{"compound": "Ca2InCuP2", "space_group": "P-6m2", "system": "on the lattice of Ca2AuCuP2", "method": "r²SCAN", "lowest optical phonon at the zone centre (negative if imaginary) [cm⁻¹]": -158.2}
{"compound": "ZrNb2Al4", "space_group": "I4/mmm", "method": "r²SCAN", "quadrupole coupling size (Nb) [MHz]": 65.3, "highest NQR line (Nb) [MHz]": 10.9, "field gradient Vzz (Al) [×10²¹ V/m²]": -3.11, "field gradient's asymmetry (Al)": 0.04, "quadrupole coupling size (Al) [MHz]": 11.0, "highest NQR line (Al) [MHz]": 3.30}
{"compound": "TiSi2C3", "space_group": "P3m1", "system": "at 10 GPa", "method": "GW (G0W0@PBEsol)", "calculated smallest direct gap [eV]": 1.849}
{"compound": "Sr8In2Sn", "space_group": "C2/m", "method": "r²SCAN", "states at Fermi level with spin-orbit coupling [per eV per atom]": 0.36}
{"compound": "Cs3CuCl5", "space_group": "Ibam", "method": "r²SCAN+rVV10 shifted to the HSE06 gap", "refractive index at long wavelengths": 1.67, "electronic permittivity": 2.78, "refractive index at 589 nm": 1.74, "birefringence at long wavelengths": 0.034, "birefringence at 589 nm": 0.064, "onset of direct absorption at 1 per μm [eV]": 2.34}
{"compound": "CeMn2UO8", "space_group": "I-4", "method": "r²SCAN+U", "energy above hull [meV/atom]": 155, "density [g/cm³]": 6.99}
{"compound": "Na2PbPuS4", "space_group": "P2/m", "method": "HSE", "calculated least direct gap [eV]": 1.00}
{"compound": "B1 LaS", "method": "vdW-DF3-opt2", "remark": "the same as without the splitting, since it is a metal in vdW-DF3-opt2", "highest phonon at Γ with LO-TO splitting [cm⁻¹]": 266}
{"compound": "NiU3O10", "space_group": "P-1", "system": "at 300 K", "method": "r²SCAN+U", "median free path (heat carriers) [nm]": 29, "median speed (heat carriers) [km/s]": 2.5, "median lifetime (heat carriers) [ps]": 10}
{"compound": "Ca2VO4Cl", "space_group": "Pbcm", "system": "Cl on O's site, site 8e at 0.46 0.23 0.62", "method": "r²SCAN with HSE06 band edges", "remark": "further charges may be stable", "unpaired electrons (charge +1)": 0.00, "unpaired electrons (charge 0)": 1}
{"compound": "AgBiZrS4", "space_group": "Imma", "system": "p-type carriers", "method": "r²SCAN + SOC", "remark": "The undoped crystal's own electrons and holes change the coefficient by 10 μV/K or more up to 10¹⁸ per cm³ at 900 K, and the second set's often at heavier doping and lower temperature too. Those values hang on the gap, and on giving electrons and holes the same relaxation time. r2SCAN usually makes a gap too narrow. HSE06 gives these bands a gap of 1.32 eV", "Seebeck coefficient at 900 K (doping 1e+18 per cm³) [μV/K]": 491, "Seebeck coefficient at 900 K (doping 1e+19 per cm³) [μV/K]": 460, "Seebeck coefficient at 900 K (doping 1e+20 per cm³) [μV/K]": 268, "Seebeck coefficient at 900 K (doping 1e+21 per cm³) [μV/K]": 91}
{"compound": "Sr2Mn(OH)6", "space_group": "P21/c", "method": "HSE", "sizes of the largest moments within atomic spheres (Mn) [μB]": 4.21}
{"compound": "gamma-In2Se3", "method": "r²SCAN", "powder d [pm/V]": 9.14, "largest d with pump and harmonic polarised alike [pm/V]": 20.7, "Miller ratio [pm/V]": 0.047}
{"compound": "Sn6Se5S", "space_group": "C2/m", "method": "HSE", "calculated band gap [eV]": 0.00}
{"compound": "La3Ga5O12", "space_group": "Pm", "method": "HSE", "formation energy [eV/atom]": -2.52}
{"compound": "NaHgScCl6", "space_group": "P-31c", "method": "r²SCAN+rVV10", "electrons per atom (filled shells, Hg 5d)": 10, "band centre from the valence band top (filled shells, Hg 5d) [eV]": -4.96, "electrons per atom (filled shells, Sc 3d)": 1.5, "electrons per atom (filled shells, Cl 3p)": 5.5, "band centre from the valence band top (filled shells, Cl 3p) [eV]": -1.53}
{"compound": "AgHS", "space_group": "Aem2", "method": "r²SCAN+D3(BJ)", "lowest optical phonon at the zone centre (negative if imaginary) [cm⁻¹]": 48.61}
{"compound": "RhAg8", "space_group": "I4/mmm", "method": "r²SCAN", "plasma frequency [eV]": 5.60, "rms Fermi velocity [×10⁵ m/s]": 7.69, "resistivity times mean free path [×10⁻¹⁶ Ω m²]": 12.4, "lowest plasma frequency [eV]": 5.05, "highest plasma frequency [eV]": 5.86, "resistivity times mean free path along best axis [×10⁻¹⁶ Ω m²]": 11.7}
{"compound": "Ti6PtIn", "space_group": "Fm-3m", "system": "(311) surface plane", "method": "r²SCAN", "surface energy [J/m2]": 1.89}
{"compound": "half-Heusler ScPdSb", "system": "at 600 K", "method": "r²SCAN", "lattice thermal conductivity [W/(m K)]": 6.2, "isotopically pure lattice thermal conductivity [W/(m K)]": 6.3, "lattice thermal conductivity in 100 nm grains [W/(m K)]": 4.3, "lattice thermal diffusivity [mm²/s]": 3.2, "isochoric heat capacity [MJ/(m³ K)]": 1.92, "heat capacity weighted anharmonic linewidth percent of frequency": 1.1}
{"compound": "Rb2RhI2Br4", "space_group": "Fmmm", "method": "HSE", "sizes of the largest moments within atomic spheres (I) [μB]": 0.16, "sizes of the largest moments within atomic spheres (Rh) [μB]": 0.16, "sizes of the largest moments within atomic spheres (Br) [μB]": 0.12}
{"compound": "EuGaAl3", "space_group": "I4mm", "method": "r²SCAN", "plasma frequency [eV]": 3.63, "rms Fermi velocity [×10⁵ m/s]": 5.79, "resistivity times mean free path [×10⁻¹⁶ Ω m²]": 23.5, "lowest plasma frequency [eV]": 2.83, "highest plasma frequency [eV]": 3.97, "resistivity times mean free path along best axis [×10⁻¹⁶ Ω m²]": 20.8}
{"compound": "Mg3Ir", "space_group": "P6_3cm", "method": "r²SCAN", "nearest neighbours (Mg–Ir) [Å]": 2.64}
{"compound": "La3CuSiSe7", "space_group": "P6_3", "system": "Cu vacancy defect (VCu)", "method": "r²SCAN+rVV10 with HSE06 band edges", "remark": "further charges may be stable", "unpaired electrons (charge 0)": 1, "unpaired electrons (charge -1)": 0.00}